{"formula": "ZnBeS₂", "sg": "Pmc2₁, #26", "xc": "DFT (r2SCAN)", "lowest optical phonon frequency at Γ (imaginary shown as negative) [cm⁻¹]": 83.17}
{"formula": "orthorhombic calcium metagermanate perovskite", "case": "+1% [001] uniaxial strain, lateral dimensions fixed", "xc": "DFT (r2SCAN)", "average nearest-neighbour interatomic distance [Å]": 1.989, "shortest O nearest-neighbour distance [Å]": 1.898, "maximum first-shell bond length around oxygen [Å]": 1.915}
{"formula": "NbTaCo3Ag", "sg": "R3m", "xc": "PBEsol+DMFT", "maximum dynamically screened moment of a d shell in the paramagnetic state [μB]": 0.322, "maximum equal-time d-shell moment [μB]": 1.778, "mass enhancement factor": 1.406}
{"formula": "BiRb₂CsF₆", "sg": "R3, #146", "case": "ε_biax = +0.5% in the (0001) plane", "xc": "HSEsol", "calculated band gap [eV]": 6.18}
{"formula": "Tl₃BSe₃", "sg": "P2₁/m, #11", "case": "Se-on-Tl antisite defect, crystallographic site 4f, (x, y, z) = (0.27, 0.56, 0.67)", "xc": "hybrid DFT (HSE06)", "remark": "further charges may be stable", "charge-state transition level (+1/0) referenced to the VBM [eV]": 1.23, "charge-state transition level (+1/0) under the CBM [eV]": 0.00}
{"formula": "Hf5Ni2Pt", "sg": "Ibam", "xc": "DFT (r2SCAN)", "real part ε1 of the complex permittivity for 633 nm light": -3.1, "Im(ε) at 633 nm": 22}
{"formula": "Ca2Ni4PtGe3", "sg": "P-4m2", "xc": "DFT (r2SCAN)", "maximum ρλ over the transport axes [×10⁻¹⁶ Ω m²]": 17.8}
{"formula": "AgFeLa₂N", "sg": "P4/mmm, #123", "xc": "DFT (r2SCAN)", "principal component of the electric field gradient at the silver site [×10²¹ V/m²]": 0.43, "EFG asymmetry parameter η at the Ag site": 0.00, "principal component of the electric field gradient at the nitrogen site [×10²¹ V/m²]": -0.68, "EFG asymmetry parameter η at the N site": 0.00, "N quadrupolar coupling magnitude [MHz]": 0.338, "highest nuclear quadrupole resonance frequency of nitrogen [MHz]": 0.254}
{"formula": "sillenite TiBi₁₂O₂₀", "case": "Nb at the Ti position", "xc": "hybrid DFT (HSE06)", "remark": "further charges may be stable", "charge-state transition level (+1/0) referenced to the VBM [eV]": 3.53, "charge-state transition level (+1/0) under the CBM [eV]": 0.00}
{"formula": "LiCuNiF6", "sg": "P42nm", "xc": "r2SCAN+U", "magnetic moment on the copper atom [μB]": 1.20, "magnetic moment on the nickel atom [μB]": -1.68}
{"formula": "tetragonal Ruddlesden-Popper Hf₂Sr₃O₇", "case": "holes", "xc": "r2SCAN+SOC", "(S²σ/τ)_max at T = 300 K [×10¹⁰ W/(m K² s)]": 13, "(S²σ/τ)_max at T = 600 K [×10¹⁰ W/(m K² s)]": 31, "(S²σ/τ)_max at T = 900 K [×10¹⁰ W/(m K² s)]": 40}
{"formula": "Cs3Au3Ga", "sg": "C2/m", "xc": "DFT (r2SCAN)", "N(EF) including spin-orbit coupling [per eV per atom]": 0.38}
{"formula": "In₂Sr", "sg": "P4/nmm, #129", "xc": "DFT-PBEsol", "bulk resistivity at room temperature [uOhm cm]": 31.8}
{"formula": "C₁₂H₁₂HoNaO₁₂", "sg": "C222₁, #20", "xc": "r2SCAN+rVV10", "remark": "4f levels left out", "hull distance [meV atom⁻¹]": 132, "mass density [g cm⁻³]": 2.36}
{"formula": "Zn₄AuLa₂Ge₃", "sg": "P4̄m2, #115", "xc": "DFT (r2SCAN)", "Fermi-level DOS projected onto La 5d orbitals (per eV per La atom)": 0.36, "Fermi-level DOS projected onto La 4f orbitals (per eV per La atom)": 0.062, "Fermi-level DOS projected onto Au 5d orbitals (per eV per Au atom)": 0.059, "Fermi-level DOS projected onto Zn 3d orbitals (per eV per Zn atom)": 0.006, "Fermi-level DOS projected onto Ge 4s orbitals (per eV per Ge atom)": 0.019, "Fermi-level DOS projected onto Ge 4p orbitals (per eV per Ge atom)": 0.15}
{"formula": "Ba2Zn4Ge3Si", "sg": "P-4m2", "xc": "DFT (r2SCAN)", "unscreened free-electron (Drude) plasma energy [eV]": 4.68, "minimum unscreened ħω_p over polarizations [eV]": 2.01, "lowest plasmon frequency [eV]": 12.32, "solar absorptance of an opaque sample [%]": 45, "VLT (10 nm film) [%]": 21, "hyperbolic bandwidth [eV]": 0.38}